DFT results

DFT (r2SCAN) predicts that Li4Zn(NH2)6 in C2221 has a G of 16.2 GPa, an elastic modulus (E) of 39.0 GPa, a ν of 0.21, a density of 1.68 g/cm³, a bulk modulus (K) of 21.8 GPa and a universal anisotropy index (5G_V/G_R + K_V/K_R − 6) of 0.21.
r²SCAN+rVV10 with HSE06 band edges gives a vanadium-for-hafnium substitution in HfSnS3 in Pnma (in the growth limit that most favours this defect) an E_form at the VBM (q = +1) of 0.82 eV, an E_form at the VBM (q = 0) of 0.79 eV, an E_form at the VBM (q = -1) of 1.31 eV and an E_form at the VBM (q = -2) of 2.53 eV.
r²SCAN+U gives MnFe(PO4)2 in P2_1/m a first-order pressure coefficient of the electronic gap of 0.3 meV/GPa, a calculated V(dE_g/dV) of -0.02 eV, a calculated dE_g^dir/d ln V of -0.02 eV, a d ln μ/d ln V of the magnetic moment μ of 0.09 and a bulk modulus (K) of 60.9 GPa.
DFT (r2SCAN) predicts that RuSi in C2/m has a percentage change in lattice constant a for a volume change of 1% of 0.20, a percentage b-axis strain at 1% volumetric strain of 0.42 and a Δc/c (%) per 1% ΔV/V of 0.35.
hybrid DFT (HSE06) gives an iron-for-aluminum substitution in amorphous Al2O3 (remark: this method missed its lab check; a learned potential made the glass; only 3 of 6 sites gave a value) a standard deviation over sites of the vertical charge transition level above the VBM, charge 0 to +1 of 0.26 eV.
DFT (r2SCAN) gives Mg4NiCu2 in R-3m a volume-specific absorption cross-section σ_abs/V of a small sphere in H₂O (400–700 nm) of 17 μm²/μm³ and a volume-specific absorption cross-section σ_abs/V of a small sphere in H₂O (700–1350 nm) of 3.7 μm²/μm³.
r²SCAN+rVV10 gives LaZrSb3 in Pbcm a density of states at the Fermi level with spin-orbit coupling of 0.42 per eV per atom.
PET-OMat-S (machine-learned potential) predicts that SrAg2GeS2Se2 in C2 has an incompressibility of 33 GPa.